{"formula": "V3W2", "sg": "No. 12", "xc": "r2SCAN meta-GGA", "elastic tensor component C11 [GPa]": 290, "elastic tensor component C12 [GPa]": 206, "elastic tensor component C13 [GPa]": 222, "elastic tensor component C22 [GPa]": 322, "elastic tensor component C23 [GPa]": 205, "elastic tensor component C33 [GPa]": 299}
{"formula": "CaPtF", "sg": "No. 166", "xc": "GGA-PBEsol", "K_0 [GPa]": 92}
{"formula": "Ag3Al", "sg": "No. 65", "xc": "optPBE-vdW", "remark": "without LO-TO splitting", "highest optical phonon frequency at Γ [cm⁻¹]": 195}
{"formula": "YCoBN", "sg": "P4/nmm", "xc": "r2SCAN meta-GGA", "average Bader volume of Y [Å3]": 12.6, "average Bader volume of Co [Å3]": 11.6, "average Bader volume of B [Å3]": 6.6, "average Bader volume of N [Å3]": 14.0}
{"formula": "SrCuZn6", "sg": "No. 123", "xc": "r2SCAN meta-GGA", "real part ε_1 of the complex permittivity for 633 nm light": -22, "imaginary part of the dielectric constant at a wavelength of 633 nm": 12}
{"formula": "NbNi12Ge3", "sg": "No. 123", "xc": "r2SCAN meta-GGA", "occupation n_4d per Nb atom": 4.4, "occupied Nb 4d band centre relative to E_F [eV]": -3.89, "occupation n_3d per Ni atom": 8.9, "occupied Ni 3d band centre relative to E_F [eV]": -2.27, "occupation n_4s per Ge atom": 1.5, "occupied Ge 4s band centre relative to E_F [eV]": -10.04}
{"formula": "Ba2LaAg6", "sg": "No. 191", "xc": "r2SCAN meta-GGA", "formation energy per atom [eV atom⁻¹]": -0.26}
{"formula": "Zr2N2Te", "sg": "Pnma", "xc": "r2SCAN+rVV10", "calculated density [g/cm^3]": 6.90, "formation energy with respect to competing phases [meV per atom]": 259, "atomisation energy per atom [eV atom⁻¹]": 6.26}
{"formula": "Ti3FeCo2", "sg": "No. 123", "xc": "r2SCAN meta-GGA", "interband contribution to ε_2 at 3 eV": 26, "interband contribution to ε_2 at 5 eV": 9.8}
{"formula": "CoNi5", "sg": "P4/mmm", "case": "(101) surface, 4.8 Å film", "xc": "GGA-PBEsol", "E_vac − E_F [eV]": 4.74}
{"formula": "CaAg2Zn9", "sg": "No. 12", "case": "neutral missing Zn atom (site 3 of 3), supercell of 36 atoms", "xc": "r2SCAN+D3(BJ)", "remark": "doubtful: a label or description may not fit the structure that was computed", "average DOS within approximately ±0.4 eV of the Fermi level [states/eV per atom]": 0.245}
{"formula": "MgRh3Al2", "sg": "P4/mmm", "case": "(100) surface, ending in MgAl2 over 3 Rh", "xc": "r2SCAN meta-GGA", "E_vac − E_F [eV]": 2.80}